Simulation summary

crystal; space group; system; method; remark; result
FrK₂PdF₅; P4/mbm, #127; -; r2SCAN shifted to the HSE06 gap; -; "n∞ 1.56; optical permittivity ε_opt 2.45; RI at 589 nm 1.58; Δn (long-wavelength limit) 0.022; birefringence (λ = 589 nm) 0.024; V-number 59"
zinc-blende Ge₀.₅Si₀.₅; F4̄3m, #216; Zr_{Si} defect, at the defect's most favorable μ limit; r2SCAN with HSE06 band edges; -; "E_f(q = 0, EF = E_VBM) 3.64 eV; E_f(q = -1, EF = E_VBM) 5.04 eV; E_f(q = -2, EF = E_VBM) 6.26 eV; E_f(q = -3, EF = E_VBM) 7.82 eV"
Sc4FeSeS2; P2/m; -; HSE; -; V/N 18.7 Å3/atom
LiScSSe; Cc, #9; -; GGA-PBEsol; -; V/N 24.0 Å3/atom
BaBi₂ZrO₆; R3̄, #148; at 4.5 GPa; r²SCAN; -; V/N 16.5 Å3/atom
Sc₂Hf₂Rh₃; R3̄m, #166; -; r²SCAN; -; "ε″ (interband, 0.5 eV) 12; ε″ (interband, 0.75 eV) 18; ε″ (interband, 1 eV) 21; ε″ (interband, 1.25 eV) 26; ε″ (interband, 1.5 eV) 27; ε″ (interband, 2 eV) 18"
Tl5NpS4; C2/m; -; r2SCAN+rVV10; -; "Tl 6s projected DOS at the Fermi level (states/eV per Tl atom) 0.012; Tl 6p projected DOS at the Fermi level (states/eV per Tl atom) 0.15; Np 6d projected DOS at the Fermi level (states/eV per Np atom) 0.032; Np 5f projected DOS at the Fermi level (states/eV per Np atom) 0.76; S 3p projected DOS at the Fermi level (states/eV per S atom) 0.052"
half-Heusler ZrCoSb; F-43m; -; r²SCAN; -; average electron effective mass 1.50 m₀
Au2GeTe; R-3m; -; r²SCAN; -; "5d orbital population per Au atom (occupied states) 9.6; normalized first moment of the occupied Au 5d projected density of states about EF -4.75 eV; 4s orbital population per Ge atom (occupied states) 1.7; normalized first moment of the occupied Ge 4s projected density of states about EF -8.45 eV; 4p orbital population per Ge atom (occupied states) 2.7; normalized first moment of the occupied Ge 4p projected density of states about EF -3.75 eV"
NaCrTi₂O₆; C2/c, #15; -; r2SCAN+U; -; "3d orbital population per Cr atom (occupied states) 4.1; Cr 3d-band center vs. VBM (occupied states) -2.08 eV; 3d orbital population per Ti atom (occupied states) 2.0; Ti 3d-band center vs. VBM (occupied states) -3.76 eV; 2p orbital population per O atom (occupied states) 5.0; O 2p-band center vs. VBM (occupied states) -3.11 eV"
barium metaplumbate (BaPbO₃); R3m, #160; -; OFR2; -; mean density of states in a window of roughly ±0.2 eV centred on EF 0.300 states/eV per atom
SrBiO2I; Cmcm; -; GW (G0W0 from r2SCAN); -; computed band-gap energy 4.56 eV
BaLa2(TeO6)(O2); P-1; -; r²SCAN; -; "mh* at 2° from [11̄0] 2.6 m₀; mh* at 12° from [111̄] 8.4 m₀; mh* (16° from c) 20 m₀"
alpha-zirconium monosilicide; -; inner-shell 3d electrons of Zr atoms, reference: zirconium, in space group 194; r²SCAN; -; "EB referred to the Fermi level 178.99 eV; chemical shift of the core level 0.19 eV; initial-state CLS -0.05 eV; final-state part of the XPS binding energy shift 0.24 eV"
InSb4S7; P-3m1; -; MS2; doubtful: it includes the strain energy of another functional's geometry; formation enthalpy -0.22 eV/atom
La4GeAsSe2; P2/m; -; r2SCAN+rVV10; -; "elastic constant C44 57.4 GPa; elastic constant C55 56.0 GPa; elastic constant C66 41.7 GPa; elastic constant C15 -21.4 GPa; elastic constant C25 20.4 GPa; elastic constant C35 -0.7 GPa"
film of InGaSb₂ (001) (P4̄m2) [zincblende (100)] on HgCdTe₂ (001) (P4̄m2) [zincblende (100)], fit 2; -; -; HSE; not checked against measurements; "valence band offset of InGaSb₂ with respect to HgCdTe₂ 0.34 eV; conduction band offset of InGaSb₂ with respect to HgCdTe₂ 0.00 eV"
Ba3MnSb2O9; P-3m1; -; r2SCAN+U; -; "first moment of the normalized phonon density of states 290 1/cm; Debye temperature from the mean phonon frequency 555 K; max. phononic bandgap width 32 1/cm; zero-point vibrational energy 53.8 meV/atom; specific heat cv at 298 K 0.362 J/g·K"
yttrium chromium borate (YCr₃(BO₃)₄); R32, #155; -; r2SCAN+U; -; compression modulus 193 GPa
Ti₃P₂; Pnma, #62; -; r²SCAN; -; computed band-gap energy 0.00 eV
Ba₂GaNbO₆; Fm3̄m, #225; -; GGA-PBEsol; -; εs 31.2
Zr₄ZnP; P4/mcc, #124; -; r²SCAN; -; "unscreened free-carrier plasma energy ħω_p 3.14 eV; unscreened plasma energy (minimum over polarisation directions) 2.90 eV; energy of the lowest-lying plasmon 17.29 eV; localised surface plasmon Q factor (−ε1/ε2) for 633 nm light 0.14; opaque-surface solar absorptance α_sol 40 %; T_vis of a 10 nm film 24 %"
Sc₂CoAuC; P4/mmm, #123; -; r²SCAN; -; "volume-normalized absorption cross section of a small nanosphere in water (400–700 nm) 17 μm²/μm³; volume-normalized absorption cross section of a small nanosphere in water (700–1350 nm) 8.9 μm²/μm³"
Sr₃ScCrO₆; R3̄c, #167; temperature: 300; Boltzmann equation in PET-OMat, on a structure that the potential relaxed and DFT didn't; -; "avg. phonon linewidth/frequency (300 K, BTE, ML potential) 1.81 %; coherence (tunnelling) conductivity normalised to total κL at 300 K (BTE, MLIP force constants) 10.41 %; MLIP-BTE ratio of four-phonon to total scattering for heat-conducting modes at T = 300 K 6.9 %; phonon mean free path at 50% cumulative lattice thermal conductivity at 300 K (BTE, machine-learning potential) 14.1 nm"
Sc6O; P-31m; -; r²SCAN; metallic, and in good metals electrons carry most of the heat; "Wiedemann–Franz estimate of κe at T = 300 K 10 W m⁻¹ K⁻¹; Pugh's ratio B/G 1.62; longitudinal speed of sound 6.40 km/s; transverse elastic wave velocity vt 3.73 km/s; Debye-averaged speed of sound 4.13 km/s; Debye characteristic temperature 447 K; theoretical minimum κL 1.0 W m⁻¹ K⁻¹"
BaMg₂Ir; Cmcm, #63; -; r²SCAN; -; "ε″ (interband, 3 eV) 10; ε″ (interband, 5 eV) 3.4"
MnPd₃Cu₄(100) surface; Im3̄m, #229; -; r²SCAN; -; E_surf 1.76 J m-2
Rb₂KFeOF₅; I4mm, #107; -; r2SCAN+U; -; "on-site magnetic moment m_Fe 3.13 μB; on-site magnetic moment m_O 0.08 μB"
cesium uranate (Cs₂UO₄); Cmmm, #65; -; GGA-PBEsol; -; "softest optical mode frequency at q = 0 (negative if unstable) 37.99 1/cm; mean electronic dielectric constant ε∞ 3.071; long-wavelength refractive index n∞ averaged over polarisation directions 1.752"
Sr2Ni3Si2; Pmma; -; r²SCAN; -; "Sr 4d projected DOS at the Fermi level (states/eV per Sr atom) 0.36; Ni 3d projected DOS at the Fermi level (states/eV per Ni atom) 0.70; Si 3p projected DOS at the Fermi level (states/eV per Si atom) 0.52"
rock-salt zinc oxide; -; -; r2SCAN+SOC; -; intrinsic electron or hole concentration at 900 K 9.3e+15 cm⁻³
LaO2; C2/m; -; CAM-B3LYP; -; computed minimum direct band gap 9.030 eV